Q: What does DFT-LDA give for Sn3Pb2Si3 in Amm2?
A: The D(E) averaged from about 0.2 eV below to about 0.2 eV above EF is 0.139 states/eV per atom.

Q: What does r2SCAN+rVV10 give for BaYTe₂F in P4/mmm?
A: The mean atomic volume is 31.4 Å³ per atom.

Q: What does MACE-MPA-0 (machine-learned potential) give for ordered Cd₀.₅Zn₀.₅Te in P4̄m2?
A: The mean atomic volume is 33.1 Å³ per atom.

Task: estimate the r2SCAN+rVV10 result for I4/mmm TiAl3(001) on Fm-3m LaSe(100).
Answer: work per unit area to separate the interface into two free surfaces 1.61 J/m², shortest nearest-neighbor distance across the interface 2.52 Å and contact potential difference 1.98 eV

Task: estimate the r2SCAN with HSE06 band edges result for Al on Zn's site in SrZnSn(PO4)2 in P-1.
Answer: zero-phonon line for hole capture in charge state 0 2.95 eV, lattice reorganization energy λ (h⁺ capture, initial q = 0) 1.52 eV, mean phonon energy ħω for hole capture at q = 0 44 meV, Huang–Rhys factor S (lower bound, hole capture, q = 0) 35.0, classical barrier height Eb for nonradiative h⁺ capture at q = 0 0.34 eV and Eem (radiative h⁺ capture, initial charge 0) 1.43 eV

Task: estimate the r2SCAN meta-GGA result for Y₅CSe₄ in I4/mmm.
Answer: reflectance at 450 nm 21 %, reflectance at 550 nm 27 %, reflectance at 633 nm 28 % and reflectance at 650 nm 30 %

Q: What does r2SCAN+U give for NH₄NiGa₂(PO₄)₃·2H₂O in C2/c?
A: The average net Bader charge per N atom is -1.14 e, the average net Bader charge per H atom is 0.57 e, the average net Bader charge per Ni atom is 1.43 e, the average net Bader charge per Ga atom is 2.09 e, the average net Bader charge per P atom is 3.89 e and the average net Bader charge per O atom is -1.48 e.

Q: What does r2SCAN meta-GGA give for Ba₄GaSbO₈ in Cmmm (T = 600 K)?
A: The κL ∥ a (within one 100 nm grain) is 1.8 W/m-K, the grain-interior phonon thermal conductivity parallel to b at 100 nm grain size is 1.5 W/m-K and the κL ∥ c (within one 100 nm grain) is 1.8 W/m-K.

Q: What does r2SCAN meta-GGA give for Sc₃S₄ (scandium sulfide) in C2/m?
A: The (ρλ)_max (worst transport axis) is 151 ×10⁻¹⁶ Ω m².

Q: What does r2SCAN meta-GGA give for NiZn₂Cu₄ intermetallic in R3m?
A: The cell parameter a is 2.565 Å, the c is 43.88 Å, the theoretical density is 8.840 g/cc and the mean NN distance is 2.514 Å.

Q: What does r2SCAN with hybrid band edges give for an amorphous Al₂Ca₂O₅/GaN stack (remark: a learned potential made the glass)?
A: The hole injection barrier is 1.343 eV.

Q: What does DFT (PBEsol) give for the (110) surface of Mg2STe in I-42d (4.3 Å film)?
A: The surface energy σ is 0.39 J/m².

Q: What does HSE06 hybrid DFT give for CaAg₄P₂ (calcium silver phosphide) in P4₂/mnm?
A: The D(E) averaged from about 0.4 eV below to about 0.4 eV above EF is 0.099 states/eV per atom.

Task: estimate the r2SCAN meta-GGA result for CrPdPt₂ intermetallic in P4/mmm.
Answer: L* value 83, redness (a*) -1, b* value 3 and CIE 1976 a,b chroma 3

Task: estimate the r2SCAN meta-GGA result for SrGa₃(BO₃)₄ in R32.
Answer: (ρλ)_max (worst transport axis) 634 ×10⁻¹⁶ Ω m² and current spin polarisation P -100 %

Task: estimate the r2SCAN+U result for MgZnCoF₆ (magnesium zinc cobalt fluoride) in P3̄1c.
Answer: mean Mg Bader volume 4.6 Å³, mean Zn Bader volume 8.4 Å³, mean Co Bader volume 9.0 Å³ and mean F Bader volume 13.0 Å³